First-principles data

| formula | space group | theory | energy span from the hole-doping limit to the electron-doping limit [eV] |
|---|---|---|---|
| chalcopyrite MgSiP2 | I-42d | derived from HSE06, and from the study of doping limits (r²SCAN, against HSE06's band edges) | 2.14 |